Computed values

According to DFT-r2SCAN, V6AlAs (vanadium aluminum arsenide) (No. 200) has a L* (CIELAB colour) of 81, a CIELAB a* (+ red, − green) of 1, a yellowness (b*) of -1 and a C* of 2.

According to DFT-r2SCAN, Fe2IrGa (P4/mmm) has a spectral width of the indefinite-permittivity range of 0.00 eV and an average interband dielectric loss factor ε″ over the 800–2500 nm band of 37.

At the DFT-HSE06 level, LiCaP (lithium calcium phosphide) (No. 62) shows a calculated direct band gap of 2.03 eV, a density ρ of 2.27 g/cm³ and a ΔE vs. competing phases of -78 meV atom⁻¹.

According to HSE06+SOC, AsCaSbSrZn (No. 36) has a Sa (undoped, 600 K) of -274 uV/K, a Sa (undoped, 900 K) of -235 uV/K, a thermopower S (undoped, b direction, 600 K) of 313 uV/K, a thermopower S (undoped, b direction, 900 K) of 247 uV/K, an intrinsic c-axis thermopower at 600 K of 291 uV/K and an intrinsic c-axis thermopower at 900 K of 195 uV/K.

According to r²SCAN with HSE06 band edges, a Hf substitutional on Sc in Sc2S3 (discandium trisulfide) (No. 70) (16g site at (0.12, 0.12, 0.04)) (remark: further charges may be stable) has a (+1/0) donor level above the valence band of 1.97 eV and a (+1/0) donor level below the conduction band of 0.02 eV.

According to r²SCAN+U+rVV10, KTl2MnCl6 (potassium thallium manganese chloride) (No. 2) has a calculated VBM–CBM gap of 0.86 eV.

According to r²SCAN+D3(BJ), Hf2ZrSn2Se10 (hafnium zirconium tin selenide) (No. 164) ((0001) biaxial strain, ε = -1%) has a total energy per atom referenced to zero strain of 2.431 meV atom⁻¹ and a mean biaxial stress (tension positive) of -1.479 GPa.

According to MACE-MPA-0 (machine-learned potential), O2SZr3 (No. 194) has a G_VRH of 60.18 GPa, a Young's modulus (Voigt–Reuss–Hill average) of 164.3 GPa, an elastic stiffness coefficient c11 of 271.7 GPa, an elastic stiffness coefficient c12 of 170.1 GPa, an elastic stiffness coefficient c13 of 164.0 GPa and an elastic stiffness coefficient c33 of 288.5 GPa.

At the DFT-r2SCAN level, Ba2IrNbO6 (barium iridium niobium oxide) (No. 225) shows a vibrational Helmholtz energy A_vib at 50 K of 59 meV atom⁻¹, a vibrational Helmholtz energy A_vib at 100 K of 57 meV atom⁻¹, a vibrational Helmholtz energy A_vib at 200 K of 47 meV atom⁻¹, a vibrational Helmholtz energy A_vib at 298 K of 28 meV atom⁻¹, a vibrational Helmholtz energy A_vib at 600 K of -68 meV atom⁻¹ and a vibrational Helmholtz energy A_vib at 1000 K of -251 meV atom⁻¹.

At the DFT-r2SCAN level, La2C3 (dilanthanum tricarbide) (No. 220) shows an average Bader charge of La of 1.51 e and an average Bader charge of C of -1.01 e.

According to DFT-r2SCAN, YMg11Cu (C2/m) has a DOS at the Fermi level of 0.36 per eV per atom.

According to DFT-r2SCAN, intermetallic Sc2CoPb (No. 123) (remark: doubtful: it relaxed to a cell whose proportions differ from the given one's by over 8%) has a formation enthalpy of -0.39 eV atom⁻¹.

According to DFT-r2SCAN, Y2RhSb (yttrium rhodium antimonide) (No. 38) has a DOS at the Fermi level of 0.30 per eV per atom.

According to r²SCAN with HSE06 band edges, a film of TiSi on GaP (110) (remark: this method failed a lab check: a barrier's change between two contacts on one III–V crystal; this method failed a lab check: a barrier's change between two nitrides or other such compounds on Si or Ge) has an Ec − EF at the interface of 1.00 eV and an EF − Ev at the interface of 1.23 eV.

At the DFT-r2SCAN level, the (130) surface of LaSi2P6 (Cmc21) (ending in P (out of LaSiP2) over P, 3 P, LaSiP (out of LaSiP2) and LaSiP, from the bulk band edges) shows a surface ionization potential (IP) of 5.04 eV.

According to DFT-r2SCAN, intermetallic VCo2Al3 (No. 123) has a spectral width of the indefinite-permittivity range of 0.00 eV and an average interband dielectric loss factor ε″ over the 800–2500 nm band of 31.

According to DFT-HSE06, PbCN2 (R-3m) has a calculated VBM–CBM gap of 1.83 eV.

At the r²SCAN+rVV10 shifted to the HSE06 gap level, BaYAlSe4 (barium yttrium aluminum selenide) (No. 11) shows a refractive index at 589 nm for light polarized at 49° to a of 2.55, a nb(589 nm) of 2.55 and a n (λ = 589 nm, E at 31° to c) of 2.61.

At the DFT-r2SCAN level, the (001) facet of YAgSe2 (yttrium silver selenide) (No. 19) (Se termination above YAg, Se and Se) shows an isotropic surface stress f (tensile positive) of 0.3 N/m.

At the r²SCAN+rVV10 level, tetragonal Ba2TiSi2O8 (100) with a hexagonal BeO (10-10) overlayer shows a work of separation of 1.01 J m⁻², a d_min (film–substrate) of 1.57 Å and an interfacial dipole of 1.45 eV.

At the DFT-PBEsol level, Au2Ga2SeTe3 (No. 5) shows a formation enthalpy of -0.20 eV atom⁻¹.

At the DFT-PBEsol level, MoMnF5 (C2/c) shows a formation enthalpy of -2.14 eV atom⁻¹.

According to DFT-r2SCAN, intermetallic Y2MnAg (No. 123) has an electric field gradient Vzz at Y of -0.26 ×10²¹ V/m², an yttrium electric field gradient (EFG) asymmetry parameter of 0.00, an electric field gradient Vzz at Mn of 1.78 ×10²¹ V/m², a manganese electric field gradient (EFG) asymmetry parameter of 0.00, a Mn quadrupolar coupling magnitude of 14.2 MHz and a position of the highest-frequency peak in the manganese NQR spectrum of 4.26 MHz.

According to DFT-PBEsol, NaLi2Se9 (sodium lithium selenide) (No. 44) has a frequency of the lowest Γ-point optical mode (negative values denote imaginary frequencies) of 34.05 cm^-1.

According to DFT-r2SCAN, intermetallic Nb2Co3Al (No. 123) has a DOS near EF (about ±0.2 eV) of 0.814 states/eV per atom.

According to r²SCAN+rVV10, CH5PO3N2 (No. 2) has an incompressibility of 26 GPa.

According to r²SCAN+rVV10, the (311) facet of AsCs2HgI6 (No. 225) has a surface energy σ of 0.20 J m⁻².

At the DFT-HSE06 level, Br2Ca3IP (No. 123) (remark: without LO-TO splitting) shows an ω_max(Γ) of 237 cm^-1.

At the r²SCAN+rVV10 level, O'-form phosphoric anhydride shows a ΔE_hull of 0.0 meV atom⁻¹, a cohesive energy of 5.21 eV atom⁻¹ and a density ρ of 2.98 g/cm³. When it is measured, the density is 2720 kg/m³ (layer form). When P4O10 (phase not stated) is measured, the cohesive energy is 6734.3 kJ/mol (298 K).

At the LAK level, intermetallic Hf5RhRu4 (No. 123) ((001) biaxial strain, ε = +2%) (remark: doubtful) shows a DOS near EF (about ±0.2 eV) of 0.282 states/eV per atom.

At the DFT-r2SCAN level, PdPt5Sb2 (Pbam) shows an occupation n_4d per Pd atom of 9.3, a centre of gravity of the occupied Pd 4d states with respect to the Fermi energy of -3.29 eV, an occupation n_5d per Pt atom of 9.1, a centre of gravity of the occupied Pt 5d states with respect to the Fermi energy of -3.45 eV, an occupation n_5s per Sb atom of 1.6 and a centre of gravity of the occupied Sb 5s states with respect to the Fermi energy of -10.45 eV.

According to DFT-r2SCAN, the (110) facet of Cr2GeS4 (No. 227) (half a plane of Cr termination above S) has a surface energy σ of 0.60 J m⁻².